formula, space group, theory, remark, result
TiNbCAs, P4/mmm, MACE-MPA-0 (machine-learned potential), without LO-TO splitting, top zone-centre optical mode 359 1/cm
KF3, "Pnnm, No. 58", r2SCAN+rVV10, -, heat of formation -1.60 eV/atom
TaMo2, I4/mmm, DFT (r2SCAN), -, in-plane ρλ product 8.752 10⁻¹⁶ Ω m²; ρ × λ parallel to the c axis 10.67 10⁻¹⁶ Ω m²
Ba2Cd3Sb4, C222, DFT (r2SCAN), -, average volume per atom 32.5 Å^3/atom
ScBeSi, P4/nmm, DFT (r2SCAN), -, heat of formation -0.52 eV/atom
AlVO4, "Cmcm, No. 63", DFT (r2SCAN), -, theoretical density 3.65 g/cm3; ΔE vs. competing phases 21 meV atom⁻¹; cohesive energy per atom 6.11 eV/atom
TaNbSi, "P3m1, No. 156", WC, -, density of electronic states g(E) within roughly 0.2 eV on either side of the Fermi level 0.485 states/eV per atom; mean carrier speed at the Fermi energy 5.402 10⁵ m/s
TaS2Br2, "P-1, No. 2", r2SCAN+rVV10, -, theoretical density 5.52 g/cm3; ΔE vs. competing phases 22 meV atom⁻¹; cohesive energy per atom 4.44 eV/atom